GeSnSe$_2$ (P4/mmm); GGA-PBEsol; volume of the unit cell: 96.02 Å³; number of formula units Z: 1; volume per atom: 24.00 Å³
WC-type zirconium monosulfide (P$\bar{6}$m2); OFR2; volume of the unit cell (2 atoms): 35.17 Å³; volume per atom: 17.58 Å³
BN$_2$ (Pa$\bar{3}$); r²SCAN; unit-cell volume: 70.56 Å³; number of atoms in the cell: 12
FeNiB$_2$ (Pmc2$_1$); r²SCAN; volume of the conventional unit cell: 127.4 Å³; number of formula units Z: 4
BaCu$_2$Se$_2$ (I4/mmm); WC; volume of the unit cell (10 atoms): 208.8 Å³
antifluorite sodium monoxide; r²SCAN; unit-cell volume: 166.2 Å³; number of formula units Z: 4; volume per atom: 13.85 Å³
gamma'-molybdenum monocarbide (P6$_3$/mmc); DFT-LDA; cell volume V (8 atoms): 80.72 Å³
BaSr2MgO (P4/mmm); LAK; cell volume: 162.3 Å³; number of atoms in the cell: 5
CS$_{14}$ (R$\bar{3}$m); r2SCAN+D4; unit cell volume (hexagonal axes, 45 atoms): 1163 Å³
Zr3N4 (Fd-3m); GGA-PBE; conventional cell volume: 768.9 Å³; number of formula units Z: 8
Ge3SiO8 (P2/m); r²SCAN; volume of the unit cell: 107.0 Å³; number of atoms in the cell: 12
ZrTi5Fe4Cu2 (I4/mmm); EAM (force field); conventional cell volume: 347.0 Å³; number of atoms in the cell: 24; volume per atom: 14.46 Å³